Formula & Symmetry & Functional & Result \\
\hline
Ti$_2$ScYO$_7$ & C2, #5 & SevenNet-l3i5 (machine-learned potential) & unit cell volume (Z = 2) 313.0 Å³; volume per atom 14.23 Å³ \\
Sr$_4$SbTe$_2$Cl & I4/mmm, #139 & r2SCAN+D4 & unit cell volume 577.1 Å³; number of atoms in the cell 16; volume per atom 36.07 Å³ \\
SnMgS$_2$ & Pmmm, #47 & DFT (r2SCAN) & conventional cell volume (12 atoms) 255.5 Å³ \\
Nb2SnS & Imm2 & DFT-PBEsol & volume of the unit cell 143.7 Å³; number of formula units Z 2 \\